First-principles data

PBE predicts that ZrCuIn (F-43m) has a unit cell volume of 243.0 Å³ and a number of formula units Z of 4.
vdW-DF-cx gives TlSiTe$_{3}$ (No. 162) a cell volume V (10 atoms) of 308.9 Å³ and a volume per atom of 30.89 Å³.
HSE06+D3(BJ) gives InGaGe$_{2}$Te$_{6}$ (No. 149) a volume of the conventional unit cell (10 atoms) of 288.2 Å³ and a volume per atom of 28.82 Å³.
PBE predicts that zincblende gallium nitride has a unit cell volume (Z = 4) of 94.11 Å³.
PET-OMat-S (machine-learned potential) predicts that TlPF$_{6}$ (thallium hexafluorophosphate) (No. 166) has a unit cell volume (hexagonal axes) of 382.9 Å³ and a number of formula units Z of 3.
PBEsol gives Ti$_{5}$Ag$_{3}$ (No. 123) a unit cell volume of 132.5 Å³ and a number of atoms in the cell of 8.
SevenNet-0 (machine-learned potential) predicts that NbNi$_{8}$ (No. 139) has a cell volume of 205.5 Å³ and a number of formula units Z of 2.
HSE06 predicts that Mg$_{3}$Pt$_{6}$Co$_{2}$Ni (No. 12) (remark: doubtful: the cell isn't fully relaxed) has a volume of the unit cell (Z = 2) of 351.1 Å³.
PBEsol gives Ir$_{2}$Si (No. 62) a volume of the conventional unit cell of 160.1 Å³ and a number of atoms in the cell of 12.
optB88-vdW predicts that monoclinic neodymium phosphate has a cell volume (Z = 4) of 297.4 Å³.
HSE06 predicts that Au$_{5}$Ga$_{3}$ (No. 123) has a unit cell volume (Z = 1) of 138.8 Å³.
r2SCAN gives SrTa$_{2}$O$_{6}$ (strontium metatantalate) (No. 60) a volume of the unit cell of 483.8 Å³, a number of atoms in the cell of 36 and a volume per atom of 13.44 Å³.